Computed values

Calculations on RbHgICl2 (Pmmn) with r²SCAN+rVV10 yield a nearest neighbours (Hg–Cl) of 2.52 Å, a nearest neighbours (Hg–I) of 2.65 Å and a nearest neighbours (Rb–Cl) of 3.45 Å.
Calculations on EuGaSnH (P3m1) with r2SCAN yield a states at Fermi level with spin-orbit coupling of 0.04 per eV per atom.
With HSE06 with spin–orbit coupling, we obtain for p-type transport in orthorhombic cobalt phosphosulphide (Pbca) a Seebeck coefficient at 300 K (doping 1e+18 per cm³) of 515 μV/K, a Seebeck coefficient at 300 K (doping 1e+19 per cm³) of 319 μV/K, a Seebeck coefficient at 300 K (doping 1e+20 per cm³) of 140 μV/K and a Seebeck coefficient at 300 K (doping 1e+21 per cm³) of 37 μV/K.
With r²SCAN+rVV10, we obtain for orthorhombic cesium rhodium oxide (Cs2RhO3) (Cmcm) an energy above hull of 120 meV/atom, a cohesive energy of 3.84 eV/atom and a density of 4.31 g/cm³.